When Ag2Ga with Zn on 9 of 18 Ag sites is calculated with r²SCAN (remark: it fails the test of stability), the ΔV/V on formation from the elements is -1.88 %, the formation enthalpy ΔH<sub>f</sub> is 0.0501 eV/atom and the energy relative to competing phases is 0.072 eV/atom. We ran r²SCAN on Ca<sub>2</sub>PdGa<sub>6</sub> (No. 12) and found that its energy above the convex hull is 67 meV per atom, its atomization energy per atom is 3.32 eV atom⁻¹, its density of states at the Fermi energy is 0.32 per eV per atom, its bare Sommerfeld coefficient is 6.66 mJ/(mol K²) and its density is 5.84 g/cm3. When Mg<sub>4</sub>HfIn<sub>7</sub> (No. 164) is calculated with r²SCAN, the energy above the convex hull is 78 meV per atom, the atomization energy per atom is 2.59 eV atom⁻¹, the density of states at the Fermi energy is 0.46 per eV per atom, the bare Sommerfeld coefficient is 13.1 mJ/(mol K²), the density is 6.40 g/cm3 and the formation energy per atom including spin-orbit coupling is -0.091 eV atom⁻¹. When MnAu<sub>4</sub>Zn<sub>7</sub> (No. 2) is calculated with r²SCAN, the energy above the convex hull is 41 meV per atom, the atomization energy per atom is 2.44 eV atom⁻¹, the density of states at the Fermi energy is 0.27 per eV per atom, the bare Sommerfeld coefficient is 7.6 mJ/(mol K²), the density is 11.76 g/cm3 and the formation energy per atom including spin-orbit coupling is -0.185 eV atom⁻¹.